First-principles data

DFT (r2SCAN) run on VMoZn4 [F-43m] finished: bare plasma frequency ω_pl = 2.94 eV, rms electron group velocity at E_F = 3.50 ×10⁵ m/s, bulk resistivity × electron mean free path = 22.1 ×10⁻¹⁶ Ω m², transport spin polarisation = 5 %